Crystal	Symmetry	Method	net spin moment [Bohr magnetons per atom]
Rb2BrF3	C2/m	r2SCAN+rVV10	0.00
AlBaFO4Sr2	I4/mcm	r2SCAN	0.00
B2CrNiO6	R-3	r2SCAN+U	0.00
Li4P2Sr	P63/mmc	r2SCAN	0.00